Computed values

At the DFT-r2SCAN level, MgAuSb (F-43m) shows a Bader partial charge averaged over Mg sites of 1.64 e, a Bader partial charge averaged over Au sites of -1.43 e and a Bader partial charge averaged over Sb sites of -0.21 e.

At the HSE06+BSE level, tetragonal CuLaO4Ti (P4/nmm) (at 9 gigapascals) (remark: doubtful) shows a binding energy E_bind of the lowest momentum-direct exciton of 0.608 eV, an EX (lowest bright state) of 2.795 eV and a n_BSE(589 nm) of 2.358.

At the DFT-r2SCAN level, monoclinic Cu3Pt2Zn4 (C2/m) shows a reflectance at 450 nm of 51 %, a reflectance at 550 nm of 66 %, a reflectance at 633 nm of 78 % and a reflectance at 650 nm of 79 %.

At the r2SCAN with HSE06 band edges level, a Li-on-Zn substitution in triclinic FO3TaZn (P-1) (remark: further charges may be stable) shows a PL FWHM (300 K, electron capture, initial charge 0) of 0.79 eV.

At the DFT-PBEsol level, rhombohedral F6MnPb (R-3) shows a lowest q = 0 optical phonon frequency ν_opt (minus sign if imaginary) of 88.75 cm-1.

According to r2SCAN+U, monoclinic O6PuSr2U (P21/c) has a conduction-band effective mass at 3° from the c axis of 2.4 m_0, an effective mass of electrons at an angle of 3° to the normal of the (100) plane of 3.1 m_0 and an effective electron mass in the b direction of 4.1 m_0.

According to r2SCAN+rVV10, hexagonal AuBa2CuSb2 (P-6m2) has a bulk modulus K of 52 GPa.

At the DFT-r2SCAN level, monoclinic AgF5Rh (C2/c) shows a 44 component of the elastic stiffness tensor in Voigt notation of 2.7 GPa, a 55 component of the elastic stiffness tensor in Voigt notation of 16.8 GPa, a 66 component of the elastic stiffness tensor in Voigt notation of 6.2 GPa, a 15 component of the elastic stiffness tensor in Voigt notation of -1.1 GPa, a 25 component of the elastic stiffness tensor in Voigt notation of 2.9 GPa and a 35 component of the elastic stiffness tensor in Voigt notation of -17.0 GPa.